compound & symmetry & case & theory & remark & result \\
\hline
ZrNaAsO₅ & C2/c, #15 & - & DFT-HSE06 & doubtful & hole effective mass mh* harmonically averaged over directions 0.792 m₀ \\
NbScSr₂O₆ & C2/m, #12 & - & vdW-DF-cx & doubtful & hole effective mass mh* harmonically averaged over directions 2.064 m₀ \\
C12H28NiP2Se4 & P21/c & at 4.5 GPa & DFT (LDA) & doubtful & hole effective mass mh* harmonically averaged over directions 8.419 m₀ \\
Li₄Rb₂PSb & Pmm2, #25 & - & optPBE-vdW & - & hole effective mass mh* harmonically averaged over directions 0.384 m₀; Voigt–Reuss–Hill shear modulus 11.68 GPa; Young's modulus (Voigt–Reuss–Hill average) 29.17 GPa; isotropic Poisson ratio (VRH) 0.249; aggregate compressional wave velocity VP 3.572 km/s \\
BiLuC₃N₆ & R3, #146 & under biaxial strain of -1% in the (0001) plane & DFT-r2SCAN & doubtful & hole effective mass mh* harmonically averaged over directions 1.941 m₀ \\
Zn₂Cd₃Te₄Se & Cm, #8 & - & DFT-PBEsol & - & hole effective mass mh* harmonically averaged over directions 0.148 m₀ \\
Cd₃BeSeTe₃ & Pmm2, #25 & - & DFT-r2SCAN & - & hole effective mass mh* harmonically averaged over directions 0.248 m₀ \\
Zn₅MgTe₆ & P3m1, #156 & - & DFT-r2SCAN & - & hole effective mass mh* harmonically averaged over directions 0.308 m₀ \\
C₂H₁₂Ga₂N₂ & P2₁/c, #14 & - & MVS & doubtful & hole effective mass mh* harmonically averaged over directions 2.420 m₀ \\
ThOHBr & R-3m & - & r²SCAN+D3(BJ) & - & hole effective mass mh* harmonically averaged over directions 0.815 m₀ \\
Ba2ZnO3 & Immm & - & PBEsol+D3(BJ) & - & hole effective mass mh* harmonically averaged over directions 1.445 m₀ \\
Ge₃Cl₈ & F4̄3c, #219 & - & rVV10 & - & hole effective mass mh* harmonically averaged over directions 4.405 m₀ \\
PbSn₃CaS₅ & Imm2, #44 & - & DFT-r2SCAN & - & hole effective mass mh* harmonically averaged over directions 0.173 m₀ \\
ZnBeMgTe₃ & P3m1, #156 & - & DFT (LDA) & - & hole effective mass mh* harmonically averaged over directions 0.260 m₀ \\
SrInSiH & P3m1 & - & MGGAC & - & hole effective mass mh* harmonically averaged over directions 0.197 m₀ \\
Zn₄MgSe₄Te & Imm2, #44 & - & DFT-r2SCAN & - & hole effective mass mh* harmonically averaged over directions 0.364 m₀ \\